Calculated properties

With HSE06 + SOC, we obtain for free carriers (electrons) in tetragonal Tl2CdGeTe4 in #121 a (S²σ/τ)_max at T = 300 K of 11 ×10¹⁰ W/(m K² s), a (S²σ/τ)_max at T = 600 K of 31 ×10¹⁰ W/(m K² s) and a (S²σ/τ)_max at T = 900 K of 49 ×10¹⁰ W/(m K² s).